DFT results

compound & space group & method & remark & result \\
\hline
Ag$_3$K$_2$BH$_4$ & P3 & r²SCAN+rVV10, for the best-conducting or the mean polarisation & - & photon energy at which transitions between bands give an ε2 of 1 for the best-conducting or the mean polarisation 0.48 eV; energy of the lowest plasmon for the best-conducting or the mean polarisation 3.09 eV \\
ordered CuGaSe$_{1.5}$S$_{0.5}$ & Fmm2 & HSE06 & - & energy of formation -0.64 eV/atom \\
Tb-Au-Sn compound TbAuSn & P6$_3$mc & r2SCAN & - & energy of formation -0.93 eV/atom \\
potassium sodium oxide KNaO & P4/nmm & mBJ & - & calculated excess of the least direct gap over the band gap in mBJ 0.08 eV \\
magnesium rhodium antimonide Mg$_2$RhSb & F$\bar{4}$3m & r2SCAN & - & density 6.33 g/cm³; energy above competing phases 277 meV/atom; states at Fermi level 0.20 per eV per atom \\
CdBaAsF & P4/nmm & PBEsol & doubtful & static permittivity 19.3 \\
SOBr$_2$ & P2$_1$/c & HSE06 & - & calculated band gap 3.62 eV \\
barium copper selenide BaCu$_4$Se$_3$ & Cmcm & r2SCAN & - & density 6.46 g/cm³; energy above competing phases 21 meV/atom; cohesive energy 3.85 eV/atom \\